First-principles data

| Formula | Symmetry | Functional | Remark | Result |
|---|---|---|---|---|
| reidite (ZrSiO<sub>4</sub>) | I4<sub>1</sub>/a, tetragonal | PET-OMAD-S+D3(BJ) (machine-learned potential) | - | cell volume V (Z = 4) 231.1 Å³ |
| WRuCo<sub>4</sub> | F-43m, cubic | LDA | doubtful | cell volume (Z = 4) 266.0 Å³ |
| Ni31Si12 | P321 | r²SCAN0 | - | unit cell volume 457.1 Å³; number of formula units Z 1 |
| SrSiF<sub>6</sub> | R-3, rhombohedral | r²SCAN | - | unit-cell volume (hexagonal axes) 329.0 Å³; number of formula units Z 3 |
| NiCu<sub>15</sub> | P-6m2, hexagonal | r²SCAN | - | unit-cell volume 182.1 Å³; number of atoms in the cell 16 |
| LuTiNO<sub>2</sub> | I2<sub>1</sub>2<sub>1</sub>2<sub>1</sub>, orthorhombic | r²SCAN | - | volume of the unit cell 224.8 Å³; number of atoms in the cell 20; volume per atom 11.24 Å³ |
| SrTh2N3 | P-3m1 | r²SCAN | - | unit cell volume (Z = 1) 107.5 Å³ |
| Mg2CoWO6 | P21/c | r²SCAN+U | - | unit cell volume (Z = 2) 206.4 Å³ |
| Ni<sub>2</sub>Ge | P6<sub>3</sub>/mmc, hexagonal | PBEsol | - | unit-cell volume 68.47 Å³; number of atoms in the cell 6 |
| MgZnO<sub>2</sub> | Cmmm, orthorhombic | rigid-ion Morse (force field) | - | unit cell volume (16 atoms) 198.0 Å³ |
| high quartz (SiO<sub>2</sub>) | - | PBE+D3(BJ) | - | cell volume V (Z = 3) 124.6 Å³ |
| orthorhombic perovskite SrPbO<sub>3</sub> | - | PBEsol | - | unit cell volume (20 atoms) 293.8 Å³ |